DFT results

[r2SCAN+rVV10] Y4TeSe5 [C2/m]: mean Y on-site force constant = 117 N/m, mean Te on-site force constant = 106 N/m, mean Se on-site force constant = 92 N/m